First-principles data

* BiInSnBr₆ (P-31c, no. 163): r2SCAN+rVV10 magnitude of the In quadrupole coupling constant 7.76 MHz, highest nuclear quadrupole resonance frequency of indium 1.29 MHz, electric field gradient V_zz at Sn 0.78 ×10²¹ V/m², (V_xx − V_yy)/V_zz at the Sn site 0.00, electric field gradient V_zz at Br -19.7 ×10²¹ V/m², (V_xx − V_yy)/V_zz at the Br site 0.74
* LaV₃O₉ (P2₁/m, no. 11), interstitial vanadium, in the growth environment that most promotes this defect: r2SCAN with HSE06 band edges (remark: further charges may be stable) formation energy for E_F in the middle of the band gap 1.42 eV
* TbAgSe2 (I41md): r2SCAN formation enthalpy -1.40 eV/atom
* Ni3Zn7 (C2/m): r2SCAN imaginary part of the interband dielectric function at 0.5 eV 56, imaginary part of the interband dielectric function at 0.75 eV 23, imaginary part of the interband dielectric function at 1 eV 18, imaginary part of the interband dielectric function at 1.25 eV 12, imaginary part of the interband dielectric function at 1.5 eV 9.6, imaginary part of the interband dielectric function at 2 eV 9.5
* Mn₂ZrGe₂, (100) surface slab, slab thickness of about 8 Å, indexed in the ordered cell, Mn atoms nearest the surface replaced with Ti: PBEsol+DMFT largest screened d-shell local moment in the paramagnetic phase 0.687 μB, largest instantaneous d-shell magnetic moment 2.109 μB, mass enhancement m*/m 1.422
* NaMgSbTe₃ (P2₁/m, no. 11): r2SCAN+rVV10 magnitude of the Mg quadrupole coupling constant 1.97 MHz, highest nuclear quadrupole resonance frequency of magnesium 0.542 MHz, electric field gradient V_zz at Sb -8.44 ×10²¹ V/m², (V_xx − V_yy)/V_zz at the Sb site 0.08, magnitude of the Sb quadrupole coupling constant 111 MHz, highest nuclear quadrupole resonance frequency of antimony 33.2 MHz
* MgAg₂Ge (P4/mmm, no. 123): r2SCAN imaginary part of the interband dielectric function at 0.5 eV 42, imaginary part of the interband dielectric function at 0.75 eV 14, imaginary part of the interband dielectric function at 1 eV 6.4, imaginary part of the interband dielectric function at 1.25 eV 6.7, imaginary part of the interband dielectric function at 1.5 eV 14, imaginary part of the interband dielectric function at 2 eV 18
* Sr₃Al₃Ge₂SbO₁₄ (P321, no. 150), Si at the Sb position: r2SCAN with HSE06 band edges (remark: further charges may be stable) (0/−1) acceptor level above the valence band 2.26 eV, (0/−1) acceptor level below the conduction band 3.20 eV
* Ba₂IrPtGe (P4/nmm, no. 129): r2SCAN imaginary part of the interband dielectric function at 3 eV 14, imaginary part of the interband dielectric function at 5 eV 6.1
* La₃Mg₂Sn₄ (C2/m, no. 12): r2SCAN average imaginary part of the interband relative permittivity (800–2500 nm) 26
* ordered Rb₀.₅K₀.₅VBr₄ (R-3, no. 148): r2SCAN+U+rVV10 V–Br nearest-neighbor distance 2.37 angstrom, K–Br nearest-neighbor distance 3.28 angstrom, Rb–Br nearest-neighbor distance 3.67 angstrom
* Ag₂GeS₃ (Cmc2₁, no. 36), paired Ag-on-Ge and Ge-on-Ag antisites, charge: 0: r2SCAN swap energy ΔE_swap for two nearby atoms 2.40 eV
* KTl2NpBr6 (P21/c): r2SCAN+U volume per atom 37.4 Å³ per atom
* AuCu₄InSn₂ (Pmm2, no. 25): r2SCAN average DOS within approximately ±0.4 eV of the Fermi level 0.399 states/eV per atom, highest Γ-point phonon frequency of the simulation cell 236.9 cm^-1
* La₄Ru₃C₅ (C2/m, no. 12): r2SCAN mean Bader basin volume V_Bader of La 21.9 Å³, mean Bader basin volume V_Bader of Ru 21.6 Å³, mean Bader basin volume V_Bader of C 13.1 Å³
* FrRbHgF₄ (I4mm, no. 107): r2SCAN conduction-band effective mass parallel to the ab plane 0.56 m_e, electron effective mass along c 0.63 m_e